{"formula": "Co2N (dicobalt nitride)", "sg": "Pbcn, no. 60", "xc": "DFT-PBEsol", "cell volume V [Å³]": 104.9, "number of formula units Z": 4, "volume per atom [Å³]": 8.745}
{"formula": "CsNdS2", "sg": "P63/mmc, no. 194", "xc": "PET-OMat-S (machine-learned potential)", "cell volume V (Z = 2) [Å³]": 252.9}
{"formula": "NiBeAs", "sg": "F-43m, no. 216", "xc": "DFT-r2SCAN", "volume of the conventional unit cell (Z = 4) [Å³]": 151.0, "volume per atom [Å³]": 12.58}
{"formula": "Mg2AgGaSe2S2", "sg": "Fmm2", "xc": "DFT-r2SCAN", "cell volume [Å³]": 758.1, "number of atoms in the cell": 32}